According to GGA-PBEsol, ScIn2AlN4 (space group Amm2) has a unit cell volume of 220.6 Å³ and a number of formula units Z of 2.

According to r2SCAN+U, quadruple perovskite PrCu3Mn4O12 has a unit cell volume of 390.4 Å³ and a number of formula units Z of 2.

At the SevenNet-l3i5+D3(BJ) (machine-learned potential) level, CaPbHfTiO6 (space group I-4) shows a unit cell volume (20 atoms) of 250.8 Å³ and a volume per atom of 12.54 Å³.

According to r2SCAN+U, Ni(HCO3)2 (space group P2_1/c) has a unit cell volume of 199.8 Å³ and a number of atoms in the cell of 22.

At the PET-OMAD-S (machine-learned potential) level, TaPO5 (space group P4/nmm) shows a unit cell volume of 166.7 Å³ and a number of formula units Z of 2.

At the r²SCAN level, MgSiN2 (space group Cm) shows a unit cell volume of 170.0 Å³, a number of atoms in the cell of 16 and a volume per atom of 10.62 Å³.

According to vdW-DF3-opt2, CsBi3Se5 (space group Pnma) has a unit cell volume of 1166 Å³ and a number of atoms in the cell of 36.

According to HISS, EuSn2 (space group P-3m1) (remark: doubtful: it relaxed to a cell whose proportions differ from the given one's by over 8%) has a unit cell volume (Z = 1) of 96.00 Å³ and a volume per atom of 32.00 Å³.

According to PBE+D3(BJ), Zr2SSe3 (space group P3m1) has a unit cell volume of 141.9 Å³ and a number of formula units Z of 1.

At the HSE level, Ti2AlC MAX phase shows a unit cell volume (8 atoms) of 109.7 Å³.

According to GGA-PBEsol, Li2CoAlO4 (space group C2/m) has a unit cell volume of 127.4 Å³, a number of formula units Z of 2 and a volume per atom of 7.960 Å³.

According to r²SCAN, HfNbZr2Ti2N6 (space group Amm2) has a unit cell volume of 264.6 Å³ and a number of formula units Z of 2.